tetragonal Cu2Ag (#129) | r²SCAN+SOC | unit cell volume 84.10 Å³ | number of formula units Z 2
tetragonal SmCuP2 (#139) | r2SCAN | volume of the unit cell 281.4 Å³ | number of atoms in the cell 16
hexagonal HfNbC2 (#187) | r2SCAN | unit cell volume (Z = 1) 49.19 Å³
tetragonal Sn5SSe3Te (#107) | r²SCAN+SOC | unit cell volume 567.6 Å³ | number of formula units Z 2
3R-cuprous chromite | WC (remark: not the ground state) | conventional cell volume (hexagonal axes) 128.9 Å³ | number of atoms in the cell 12
orthorhombic ScPtAl (#62) | r²SCANh | unit cell volume 208.6 Å³ | number of formula units Z 4 | volume per atom 17.38 Å³
orthorhombic HfTi3P (#62) | r2SCAN | unit cell volume (20 atoms) 340.2 Å³
orthorhombic ordered Hf0.25Zr0.5Ti0.25N (#22) | BLYP | unit-cell volume (32 atoms) 382.2 Å³
trigonal Mg3Ir2ZnSi2 (#156) | PBEsol | unit cell volume 127.3 Å³ | number of formula units Z 1
rhombohedral Ba2HfIrO6 (#166) | r2SCAN | unit-cell volume (hexagonal axes) 1686 Å³ | number of formula units Z 12 | volume per atom 14.05 Å³
tetragonal ZrTiSi (#139) | OFR2 | cell volume (12 atoms) 207.5 Å³
tetragonal iron disilicide (#136) | PET-OMat-S (machine-learned potential) | volume of the unit cell 89.00 Å³ | number of atoms in the cell 6